DFT results

When TeO2 (P41212) is measured, the bulk modulus is 46 GPa. According to r²SCAN, triclinic tellurium dioxide (P-1) has a B_0 of 28 GPa.
At the r²SCAN level, Ta5Ni6Sn6 (Cm) shows a B_0 of 149 GPa.
According to r²SCAN, monoclinic Ag2NiLa2 (C2/m) has a B_0 of 59 GPa.
At the HSE level, cubic ZnCuPtHf (F-43m) shows a B_0 of 158 GPa.
At the r²SCAN level, tetragonal Zn4RuY5 (P4/mmm) shows a B_0 of 72 GPa.
At the r2SCAN+rVV10 level, triclinic C20H14ClN (P-1) shows a B_0 of 10 GPa.
At the r²SCAN level, hexagonal Ga2ZnMg3Y3 (P-62m) shows a B_0 of 63 GPa.
At the r2SCAN+rVV10 level, monoclinic Ga2Sc7Te2 (C2/m) shows a B_0 of 72 GPa.
At the r²SCAN level, rhombohedral ordered BaZr0.25Ti0.75O3 (R-3m) shows a B_0 of 138 GPa.
According to r²SCAN, PrTiN2 (Pmmn) has a B_0 of 177 GPa.
According to PET-OMAD-S (machine-learned potential), monoclinic Pt10RhIr (C2/m) has a B_0 of 281 GPa.
At the r²SCAN level, tetragonal Pt2ZrY2 (P4/mbm) shows a B_0 of 111 GPa.
At the r²SCAN level, trigonal Ta3TiC2Pb2 (P3m1) (on the lattice of Ta3TiC2Ge2) shows a B_0 of 305 GPa.
At the r²SCAN level, tetragonal InAuAgTi (I-4m2) shows a B_0 of 119 GPa.
According to r²SCAN, SrMgGe2O6 (C2/c) has a B_0 of 106 GPa.
At the r²SCAN level, HfTi2Se (Cmcm) shows a B_0 of 139 GPa.